According to DFT-r2SCAN, Al<sub>2</sub>Cu (space group I4<sub>1</sub>/amd) has a cell volume V of 177.3 Å³, a number of formula units Z of 4 and a volume per atom of 14.78 Å³.
At the SevenNet-0+D3(BJ) (machine-learned potential) level, HfZrSi<sub>2</sub>O<sub>8</sub> (space group I-4m2) shows a cell volume of 263.6 Å³ and a number of formula units Z of 2.
According to PET-OMat-S (machine-learned potential), Sr<sub>4</sub>MgZnAl<sub>2</sub>In<sub>4</sub> (space group P1) has a cell volume of 341.5 Å³ and a number of formula units Z of 1.
At the r2SCAN+D3(BJ)-ATM level, Ca<sub>2</sub>Ir<sub>2</sub>InSn<sub>3</sub> (space group Cm) shows a unit cell volume of 351.7 Å³ and a number of formula units Z of 2.
At the HSE06+D3 level, HfS<sub>3</sub> (space group P2<sub>1</sub>/m) shows a cell volume V (8 atoms) of 156.4 Å³.
According to r2SCAN+D3(BJ), Zn4SbP3I4 (space group Cm) has a unit cell volume of 681.5 Å³ and a number of atoms in the cell of 24.
At the DFT-HSE06 level, Rh<sub>3</sub>AuZn<sub>2</sub> (space group P4/mmm) shows a unit cell volume of 85.06 Å³ and a number of formula units Z of 1.
At the DFT-r2SCAN level, UPd2Al3 (space group P6/mmm) shows a unit cell volume of 106.3 Å³, a number of atoms in the cell of 6 and a volume per atom of 17.72 Å³.
At the Stillinger-Weber (force field) level, Hg<sub>6</sub>S<sub>2</sub>Se<sub>3</sub>Te (space group P3m1) shows a unit cell volume of 334.5 Å³ and a number of formula units Z of 1.
According to DFT-r2SCAN, Pb<sub>2</sub>Sn<sub>2</sub>STe<sub>3</sub> (space group P4/mmm) has a cell volume (8 atoms) of 254.8 Å³.
At the DFT-PBEsol level, Sc5Ta6N12 (space group R-3m) shows a unit cell volume (hexagonal axes) of 724.5 Å³ and a number of formula units Z of 3.
At the DFT-r2SCAN level, Os2TaGa (space group Fm-3m) shows a conventional cell volume (16 atoms) of 238.2 Å³ and a volume per atom of 14.89 Å³.
According to DFT-r2SCAN, CaRu<sub>2</sub>O<sub>5</sub> (space group P4<sub>2</sub>/mnm) has a volume of the conventional unit cell of 376.0 Å³ and a number of formula units Z of 4.
At the DFT-PBEsol level, Pd<sub>8</sub>Pb<sub>3</sub>Si (space group P-6m2) shows a cell volume V (12 atoms) of 201.6 Å³.
According to MACE-MPA-0 (machine-learned potential), BaCr<sub>2</sub>O<sub>5</sub> (space group Pmmn) has a unit cell volume of 241.8 Å³, a number of formula units Z of 2 and a volume per atom of 15.11 Å³.
According to HSE12, Zr2CSi (space group P63/mmc) has a volume of the unit cell (Z = 2) of 127.6 Å³.